## monoclinic HgCu2SiSeS3 in Cm
r2SCAN results
bulk modulus K: 76 GPa

## BaLa5Te8 in I-4
SevenNet-0 (machine-learned potential) results
bulk modulus K: 43 GPa

## tetragonal MgCa2AsN in P4/mmm
r2SCAN results
bulk modulus K: 74 GPa

## orthorhombic Sr3P4 in Fdd2
r²SCAN+rVV10 results
bulk modulus K: 48 GPa